At the r2SCAN level, Zn<sub>2</sub>CoLa<sub>8</sub> (space group #12) shows an electric field gradient V<sub>zz</sub> at Co of 1.11 ×10²¹ V/m², an asymmetry parameter η of the Co EFG tensor of 0.33, an absolute value of the nuclear quadrupole coupling constant of cobalt of 11.3 MHz, a frequency of the uppermost Co NQR line of 2.39 MHz, an electric field gradient V<sub>zz</sub> at Zn of -2.81 ×10²¹ V/m² and an asymmetry parameter η of the Zn EFG tensor of 0.45.

At the r2SCAN level, eta-Hf<sub>3</sub>N<sub>2</sub> (space group #166) shows an electric field gradient V<sub>zz</sub> at N of -0.54 ×10²¹ V/m², an asymmetry parameter η of the N EFG tensor of 0.00, an absolute value of the nuclear quadrupole coupling constant of nitrogen of 0.265 MHz and a frequency of the uppermost N NQR line of 0.199 MHz.

At the r2SCAN level, Al<sub>5</sub>CuRhLa (space group #44) shows an electric field gradient V<sub>zz</sub> at La of 12.9 ×10²¹ V/m², an asymmetry parameter η of the La EFG tensor of 0.05, an absolute value of the nuclear quadrupole coupling constant of lanthanum of 64.2 MHz, a frequency of the uppermost La NQR line of 13.8 MHz, an electric field gradient V<sub>zz</sub> at Rh of 1.18 ×10²¹ V/m² and an asymmetry parameter η of the Rh EFG tensor of 0.69.

According to r2SCAN, ZnY (space group #63) has an electric field gradient V<sub>zz</sub> at Y of -1.02 ×10²¹ V/m², an asymmetry parameter η of the Y EFG tensor of 0.29, an electric field gradient V<sub>zz</sub> at Zn of 6.20 ×10²¹ V/m², an asymmetry parameter η of the Zn EFG tensor of 0.02, an absolute value of the nuclear quadrupole coupling constant of zinc of 18.3 MHz and a frequency of the uppermost Zn NQR line of 5.48 MHz.

At the r2SCAN+rVV10 level, Y<sub>6</sub>Te<sub>2</sub>Se (space group #12) shows an electric field gradient V<sub>zz</sub> at Te of -9.47 ×10²¹ V/m², an asymmetry parameter η of the Te EFG tensor of 0.31, an electric field gradient V<sub>zz</sub> at Se of -1.17 ×10²¹ V/m² and an asymmetry parameter η of the Se EFG tensor of 0.04.

At the r2SCAN level, ThCN (space group #12) shows an electric field gradient V<sub>zz</sub> at N of -0.23 ×10²¹ V/m², an asymmetry parameter η of the N EFG tensor of 0.26, an absolute value of the nuclear quadrupole coupling constant of nitrogen of 0.114 MHz and a frequency of the uppermost N NQR line of 0.093 MHz.

According to r2SCAN+U+rVV10, RhNiCsBr<sub>6</sub> (space group #149) has an electric field gradient V<sub>zz</sub> at Cs of -8.36 ×10²¹ V/m², an asymmetry parameter η of the Cs EFG tensor of 0.00, an absolute value of the nuclear quadrupole coupling constant of cesium of 0.693 MHz, a frequency of the uppermost Cs NQR line of 0.149 MHz, an electric field gradient V<sub>zz</sub> at Ni of 0.50 ×10²¹ V/m² and an asymmetry parameter η of the Ni EFG tensor of 0.00.

According to r2SCAN+U, Na2FeTeO6 (space group R3) has an electric field gradient V<sub>zz</sub> at Fe of 1.89 ×10²¹ V/m², an asymmetry parameter η of the Fe EFG tensor of 0.69, an electric field gradient V<sub>zz</sub> at Te of 5.78 ×10²¹ V/m² and an asymmetry parameter η of the Te EFG tensor of 0.90.

According to r2SCAN, Sn<sub>2</sub>PdMg<sub>2</sub> (space group #141) has an electric field gradient V<sub>zz</sub> at Mg of 1.57 ×10²¹ V/m², an asymmetry parameter η of the Mg EFG tensor of 0.78, an absolute value of the nuclear quadrupole coupling constant of magnesium of 7.58 MHz, a frequency of the uppermost Mg NQR line of 2.08 MHz, an electric field gradient V<sub>zz</sub> at Pd of 1.25 ×10²¹ V/m² and an asymmetry parameter η of the Pd EFG tensor of 0.00.

According to r2SCAN, TlZnGd (space group #194) has an electric field gradient V<sub>zz</sub> at Gd of -5.91 ×10²¹ V/m², an asymmetry parameter η of the Gd EFG tensor of 0.00, an absolute value of the nuclear quadrupole coupling constant of gadolinium of 182 MHz, a frequency of the uppermost Gd NQR line of 90.8 MHz, an electric field gradient V<sub>zz</sub> at Zn of 4.70 ×10²¹ V/m² and an asymmetry parameter η of the Zn EFG tensor of 0.00.

According to r2SCAN, AlRu<sub>4</sub>Zr<sub>3</sub> (space group #166) has an electric field gradient V<sub>zz</sub> at Al of -0.11 ×10²¹ V/m², an asymmetry parameter η of the Al EFG tensor of 0.00, an absolute value of the nuclear quadrupole coupling constant of aluminum of 0.374 MHz and a frequency of the uppermost Al NQR line of 0.112 MHz.

At the r2SCAN level, CoAgSe<sub>4</sub> (space group #10) shows an electric field gradient V<sub>zz</sub> at Co of -1.85 ×10²¹ V/m², an asymmetry parameter η of the Co EFG tensor of 0.95, an absolute value of the nuclear quadrupole coupling constant of cobalt of 18.8 MHz, a frequency of the uppermost Co NQR line of 3.63 MHz, an electric field gradient V<sub>zz</sub> at Ag of 6.84 ×10²¹ V/m² and an asymmetry parameter η of the Ag EFG tensor of 0.13.

At the r2SCAN+rVV10 level, Ba3AlP3 (space group Cmce) shows an electric field gradient V<sub>zz</sub> at Al of 0.50 ×10²¹ V/m², an asymmetry parameter η of the Al EFG tensor of 0.37, an absolute value of the nuclear quadrupole coupling constant of aluminum of 1.77 MHz and a frequency of the uppermost Al NQR line of 0.518 MHz.

According to r2SCAN, TlCu3S2 (space group C2/m) has an electric field gradient V<sub>zz</sub> at Tl of -2.10 ×10²¹ V/m² and an asymmetry parameter η of the Tl EFG tensor of 0.60.

According to r2SCAN+rVV10, RhKP (space group #129) has an electric field gradient V<sub>zz</sub> at K of -1.35 ×10²¹ V/m², an asymmetry parameter η of the K EFG tensor of 0.00, an absolute value of the nuclear quadrupole coupling constant of potassium of 1.97 MHz, a frequency of the uppermost K NQR line of 0.986 MHz, an electric field gradient V<sub>zz</sub> at Rh of 0.97 ×10²¹ V/m² and an asymmetry parameter η of the Rh EFG tensor of 0.00.

At the r2SCAN level, ZnTi<sub>2</sub> (space group #63) shows an electric field gradient V<sub>zz</sub> at Zn of -2.32 ×10²¹ V/m², an asymmetry parameter η of the Zn EFG tensor of 0.94, an absolute value of the nuclear quadrupole coupling constant of zinc of 6.84 MHz and a frequency of the uppermost Zn NQR line of 1.83 MHz.